Computed values

Ba3 In3 Sr2 [Immm] by r²SCAN -> unit-cell volume (Z = 2) 686.9 Å³
KFeF4 [R3m] by r²SCAN -> unit-cell volume (hexagonal axes) 761.4 Å³, number of formula units Z 9, volume per atom 14.10 Å³
Ba2 Bi1 O6 Ta1 [Amm2] by MACE-MPA-0 (machine-learned potential) -> unit-cell volume (20 atoms) 346.8 Å³
alpha-boric oxide by r2SCAN0 -> unit-cell volume 135.0 Å³, number of atoms in the cell 15, volume per atom 9.000 Å³
C2 Cs1 K1 [Pnma] by HSE06 -> unit-cell volume (16 atoms) 441.8 Å³
hafnium orthosilicate [Cmmm] by PBEsol+U -> unit-cell volume 121.8 Å³, number of formula units Z 2, volume per atom 10.15 Å³
Cm<sub>7</sub>Mo<sub>7</sub>O<sub>30</sub> [R-3] by r2SCAN+U -> unit-cell volume (hexagonal axes) 1665 Å³, number of atoms in the cell 132
Ag2 Hf1 [P4/nmm] by PBEsol -> unit-cell volume 110.0 Å³, number of atoms in the cell 6, volume per atom 18.34 Å³
Hg2 K1 Sr1 [Fm-3m] by r²SCAN -> unit-cell volume (Z = 4) 520.6 Å³
Hf1 Pd1 Si2 Ta1 [Cm] by HISS -> unit-cell volume (10 atoms) 155.4 Å³, volume per atom 15.54 Å³
Mg3 Sn2 Te5 [C2/m] by PET-OMAD-S (machine-learned potential) -> unit-cell volume 556.8 Å³, number of atoms in the cell 20
Ag1 Pd1 Sc2 [P4/mmm] by vdW-DF-cx -> unit-cell volume (4 atoms) 73.79 Å³
Be5Ti [P6/mmm] by SevenNet-l3i5 (machine-learned potential) -> unit-cell volume 55.63 Å³, number of atoms in the cell 6
Al1 Mg3 Zn1 [C2/m] by PBEsol -> unit-cell volume (Z = 4) 396.0 Å³
Cr2 N3 P1 [Cmc2<sub>1</sub>] by r²SCAN -> unit-cell volume 250.3 Å³, number of atoms in the cell 24
In1 Sn1 [P4/mmm] by LDA -> unit-cell volume 50.97 Å³, number of atoms in the cell 2